Calculated properties

Within r2SCAN meta-GGA, Sr2AuSb in Fm-3m is found to have a lowest q = 0 optical phonon frequency ν_opt (minus sign if imaginary) of 44.66 cm⁻¹, an isotropically averaged linear thermal expansion coefficient (TEC) at room temperature of 20.49 ppm/K, a thermodynamic Grüneisen parameter γth at room temperature of 1.897, a heat capacity Cp at room temperature of 101.68 J/(mol K) and an absolute entropy at 298.15 K of 204.60 J/(mol K).
Within r²SCAN+rVV10, Y2Fe in I4/mmm is found to have an E above hull of 178 meV atom⁻¹, an energy of cohesion of 4.36 eV/atom, a N(EF) of 1.13 per eV per atom, a bare Sommerfeld coefficient of 7.95 mJ/(mol K²) and a crystal density of 5.16 g/cc.
Within r2SCAN meta-GGA, Ba2Rh5Ga4 in Fmmm is found to have an E above hull of 32 meV atom⁻¹, an energy of cohesion of 4.55 eV/atom, a N(EF) of 0.45 per eV per atom, a bare Sommerfeld coefficient of 11.7 mJ/(mol K²) and a crystal density of 8.14 g/cc.
Within r2SCAN meta-GGA, MgPd3Ga2 in P4/mmm is found to have an E above hull of 47 meV atom⁻¹, an energy of cohesion of 3.93 eV/atom, a N(EF) of 0.35 per eV per atom, a bare Sommerfeld coefficient of 4.92 mJ/(mol K²) and a crystal density of 8.93 g/cc.
Within r2SCAN meta-GGA, TaPd2 in Immm is found to have a constant-volume heat capacity at 50 K of 25.5 J/(mol K), a constant-volume heat capacity at 100 K of 53.7 J/(mol K), a constant-volume heat capacity at 200 K of 68.4 J/(mol K), a constant-volume heat capacity at 298 K of 71.7 J/(mol K), a constant-volume heat capacity at 600 K of 74.1 J/(mol K) and a constant-volume heat capacity at 1000 K of 74.7 J/(mol K).
SrCa5Ag6 in P2/m was studied in r2SCAN meta-GGA, where its E above hull equals 41 meV atom⁻¹, its energy of cohesion equals 2.72 eV/atom, its N(EF) equals 0.81 per eV per atom, its bare Sommerfeld coefficient equals 22.9 mJ/(mol K²) and its crystal density equals 5.02 g/cc.
amorphous Si0.341C0.659:H (9 at.% H, 2.423 g/cc) was studied in r²SCAN+rVV10 (remark: a learned potential made the glass), where its S_vib at room temperature equals 1.088 k_B per atom and its zero-point vibrational energy (ZPVE) equals 135 meV atom⁻¹.
Ti5Ir4Cu in P4/mmm was studied in r2SCAN meta-GGA, where its E above hull equals 88 meV atom⁻¹, its energy of cohesion equals 6.30 eV/atom, its N(EF) equals 0.99 per eV per atom, its bare Sommerfeld coefficient equals 23.2 mJ/(mol K²), its crystal density equals 12.04 g/cc and its ΔEf with SOC equals -0.717 eV/atom.
Within r2SCAN meta-GGA, YZn5 in P63/mmc is found to have an E above hull of 18 meV atom⁻¹, an energy of cohesion of 2.24 eV/atom, a N(EF) of 0.25 per eV per atom, a bare Sommerfeld coefficient of 3.54 mJ/(mol K²) and a crystal density of 6.91 g/cc.
CaSc2Au3 in P4/mmm was studied in r²SCAN, harmonic, where its high-to-low edge ratio of the lowest-lying vibrational band gap at the r2SCAN level (1 if no gap opens) equals 1, its r2SCAN-calculated energy of zero-point motion equals 22.2 meV atom⁻¹ and its entropy of lattice vibrations at 298 K at the r2SCAN level equals 264.6 J/(mol K).
Y2NiRhO6 in P21/c was studied in r²SCAN+U, where its phonon entropy Sph(50 K) equals 10 J/(mol K), its phonon entropy Sph(100 K) equals 43 J/(mol K), its phonon entropy Sph(200 K) equals 124 J/(mol K), its phonon entropy Sph(298 K) equals 195 J/(mol K), its phonon entropy Sph(600 K) equals 348 J/(mol K) and its phonon entropy Sph(1000 K) equals 470 J/(mol K).
PbTc2O3F6 in P-3m1 was studied in r2SCAN meta-GGA, where its E above hull equals 4 meV atom⁻¹, its energy of cohesion equals 4.59 eV/atom, its N(EF) equals 0.21 per eV per atom, its bare Sommerfeld coefficient equals 5.9 mJ/(mol K²), its crystal density equals 4.56 g/cc and its ΔEf with SOC equals -2.130 eV/atom.
amorphous SiC0.163 (2.431 g/cc) was studied in r²SCAN+rVV10 (remark: a learned potential made the glass), where its S_vib at room temperature equals 2.20 k_B per atom and its zero-point vibrational energy (ZPVE) equals 68.0 meV atom⁻¹.
In2SnTeO8 in Cmmm was studied in r2SCAN meta-GGA, where its constant-volume heat capacity at 50 K equals 32 J/(mol K), its constant-volume heat capacity at 100 K equals 92 J/(mol K), its constant-volume heat capacity at 200 K equals 175 J/(mol K), its constant-volume heat capacity at 298 K equals 223 J/(mol K), its constant-volume heat capacity at 600 K equals 275 J/(mol K) and its constant-volume heat capacity at 1000 K equals 290 J/(mol K).
Within r2SCAN meta-GGA, Zr6NiSn2 in P-62m is found to have an E above hull of 0.0 meV atom⁻¹, an energy of cohesion of 5.52 eV/atom, a N(EF) of 0.82 per eV per atom, a bare Sommerfeld coefficient of 17.37 mJ/(mol K²), a crystal density of 7.23 g/cc and a ΔEf with SOC of -0.485 eV/atom.
A (0001) film of Co2Se3 (about 10 Å thick) was studied in PBEsol+DMFT, where its γel equals 13.015 mJ/(mol K²).